Computed values

## SrAs3 (C2/m), holes
r2SCAN+SOC results
remark: The undoped crystal's own electrons and holes change the coefficient by 10 μV/K or more up to 10²⁰ per cm³ at 300 K, up to 10²⁰ at 600 K and up to 10²⁰ at 900 K, and the second set's often at heavier doping and lower temperature too. Those values, of which some even have their sign reversed, hang on the overlap, and on giving electrons and holes the same relaxation time. r2SCAN can close a real gap
Seebeck coefficient at 900 K (doping 1e+18 per cm³): -7 μV/K
Seebeck coefficient at 900 K (doping 1e+19 per cm³): -5 μV/K
Seebeck coefficient at 900 K (doping 1e+20 per cm³): 17 μV/K
Seebeck coefficient at 900 K (doping 1e+21 per cm³): 35 μV/K